C10H6BrN3S (P-1) by r2SCAN+SOC → spin splitting ΔEVB 0.00 meV, k-linear spin-splitting coefficient of the valence band 0.00 eV Å, conduction-band spin splitting Δc 0.00 meV, spin-splitting parameter α of the conduction band 0.00 eV Å